First-principles data

| formula | symmetry | system | method | result |
|---|---|---|---|---|
| Mg2RuCuAs2 | P4/nmm | no spin | r²SCAN+rVV10 | D_calc 6.02 g/cm3; cohesive energy 3.87 eV/atom; electronic density of states at the Fermi level N(E_F) 0.286 per eV per atom |
| LiBa2YPb2 | P-4m2 | - | DFT (PBE) | atomic volume 36.2 A^3/atom |
| FeOsO4 | Cmmm | - | r2SCAN meta-GGA | formation energy from the elements -1.35 eV/atom |
| NaNCO | R3m | - | DFT-LDA | harmonic average of the effective mass of holes over crystal directions 2.220 m_0 |